DFT results

Ca2Pd2O5 (space group Pnma) | DFT-r2SCAN | cell volume V: 461.9 Å³ | number of atoms in the cell: 36
TaNbVC2N (space group Pm) | PET-OMat-S (machine-learned potential) | cell volume V: 135.0 Å³ | number of atoms in the cell: 12 | volume per atom: 11.25 Å³
InAsS4 (space group I-4) | DFT-r2SCAN | cell volume V (Z = 2): 316.0 Å³
La3Mo2N3O4 (space group I-4m2) | DFT-PBEsol | cell volume V: 319.4 Å³ | number of formula units Z: 2 | volume per atom: 13.31 Å³
Td-NbIrTe4 (space group Pmn21) | r²SCAN+rVV10 | cell volume V (24 atoms): 638.4 Å³ | volume per atom: 26.60 Å³
Ba3ZrO5 (space group Immm) | DFT-r2SCAN | cell volume V: 326.0 Å³ | number of atoms in the cell: 18
LiCrTcO4 (space group Pmma) | r²SCAN+U | cell volume V (Z = 4): 293.2 Å³ | volume per atom: 10.47 Å³
W2VMoC4 (space group R3m) | SevenNet-l3i5 (machine-learned potential) | cell volume V (hexagonal axes, Z = 3): 243.9 Å³
TlAgSe2 (space group P-31m) | vdW-DF3-opt2 | cell volume V: 676.8 Å³ | number of formula units Z: 6
CsCl-type MgRh (space group Pm-3m) | MACE-MPA-0 (machine-learned potential) | cell volume V: 30.79 Å³ | number of formula units Z: 1
Mn6NiAs2 (space group P-62m) | DFT-HSE06 (remark: doubtful) | cell volume V (9 atoms): 155.7 Å³
BaCuZnAs2 (space group I-4m2) | DFT-r2SCAN | cell volume V (10 atoms): 218.7 Å³